[PET-MAD-S 1.6 (machine-learned potential)] RuB [I4₁md]: cell volume = 80.67 Å³, number of formula units Z = 4, volume per atom = 10.08 Å³
[RPBE] AuHf₂ [I4/mmm]: cell volume (Z = 2) = 126.2 Å³, volume per atom = 21.03 Å³
[r2SCAN+U] Fe₄B₆O₁₃ [I-42m]: cell volume (46 atoms) = 427.8 Å³
[HSE06] GaCuAu₄ [Cmmm] (remark: doubtful: it relaxed to a cell whose proportions differ from the given one's by over 8%): cell volume = 194.7 Å³, number of formula units Z = 2, volume per atom = 16.23 Å³
[r²SCAN] PbAl₂Se₄O₁₂ [P1]: cell volume (Z = 1) = 255.2 Å³
[r2SCAN+rVV10] RbYHf2O6 [P21/m]: cell volume (40 atoms) = 530.0 Å³
[PBEsol] Ga₄In₃P₄As₃ [R3m]: cell volume (hexagonal axes, 42 atoms) = 985.0 Å³, volume per atom = 23.45 Å³
[r2SCAN+rVV10] SnSc₂Sb [R-3m]: cell volume (hexagonal axes, 12 atoms) = 301.8 Å³, volume per atom = 25.15 Å³
[r²SCAN] AgPd₄Ca₂Sb₃ [P-4m2]: cell volume (10 atoms) = 218.6 Å³
[SevenNet-l3i5 (machine-learned potential)] Hf2WAl3 [R-3m]: cell volume (hexagonal axes) = 315.4 Å³, number of formula units Z = 3
[r2SCAN+U] NiPoF₆ [R-3]: cell volume (hexagonal axes) = 345.6 Å³, number of atoms in the cell = 24
[r2SCAN+U] Cr₂Tm₂O₇ [Cm]: cell volume = 300.3 Å³, number of atoms in the cell = 22, volume per atom = 13.65 Å³
[SevenNet-l3i5 (machine-learned potential)] CsSrCaO6I [R3]: cell volume (hexagonal axes, Z = 3) = 527.1 Å³, volume per atom = 17.57 Å³
[r²SCAN] Zn₂Mg₂SSe₃ [P3m1]: cell volume = 189.1 Å³, number of formula units Z = 1, volume per atom = 23.64 Å³
[AM05] YBa₂O₄ [I4/mmm]: cell volume = 254.7 Å³, number of atoms in the cell = 14
[PBEsol] LiCa2NS [P4/mmm]: cell volume = 85.76 Å³, number of atoms in the cell = 5
[PBE] In₅Tl₄Fe₄Dy₁₁ [Cmmm]: cell volume (48 atoms) = 1160 Å³, volume per atom = 24.17 Å³
[PET-OMAD-S (machine-learned potential)] In₂CdGeAs₄ [I-42m]: cell volume (Z = 2) = 426.4 Å³
[r2SCAN0] Hg₅CdTe₆ [P31m]: cell volume = 414.4 Å³, number of atoms in the cell = 12
[PBE] Nb₂ZrHfO₈ [Cm]: cell volume = 332.9 Å³, number of atoms in the cell = 24, volume per atom = 13.87 Å³
[HSE06] T′-La2CuO4 [I4/mmm]: cell volume (Z = 2) = 200.2 Å³
[r2SCAN+U] Cu₂Y₂O₅ [Pmmn]: cell volume (18 atoms) = 249.7 Å³, volume per atom = 13.87 Å³
[SevenNet-0 (machine-learned potential)] In4Bi2SbSe [I-42m]: cell volume (Z = 2) = 602.0 Å³, volume per atom = 37.63 Å³
[EAM (force field)] Al₂CuCo₂Ti [Amm2] (remark: doubtful: it relaxed to a cell whose proportions differ from the given one's by over 8%): cell volume = 168.9 Å³, number of formula units Z = 2